compound  space group  functional  result
Ti<sub>6</sub>Cu<sub>2</sub>Ag  I4/mmm  r²SCAN+rVV10  cell volume V 282.1 Å³; number of atoms in the cell 18
BaAuSn<sub>3</sub>  I4mm  r²SCAN  cell volume V (Z = 2) 286.0 Å³